Computed values

Ca2Cu6As5 (space group No. 139) | DFT-r2SCAN | spectral reflectance R(λ) at 450 nm 42 % | spectral reflectance R(λ) at 550 nm 48 % | spectral reflectance R(λ) at 633 nm 47 % | spectral reflectance R(λ) at 650 nm 45 %
LaPdCuAu (space group No. 160) | DFT-r2SCAN | spectral reflectance R(λ) at 450 nm 48 % | spectral reflectance R(λ) at 550 nm 53 % | spectral reflectance R(λ) at 633 nm 57 % | spectral reflectance R(λ) at 650 nm 57 %
LaAgIn6 (space group P4/mmm) | DFT-r2SCAN | spectral reflectance R(λ) at 450 nm 67 % | spectral reflectance R(λ) at 550 nm 64 % | spectral reflectance R(λ) at 633 nm 63 % | spectral reflectance R(λ) at 650 nm 63 %
NbNi3Au2 (space group No. 65) | DFT-r2SCAN | spectral reflectance R(λ) at 450 nm 65 % | spectral reflectance R(λ) at 550 nm 62 % | spectral reflectance R(λ) at 633 nm 61 % | spectral reflectance R(λ) at 650 nm 61 %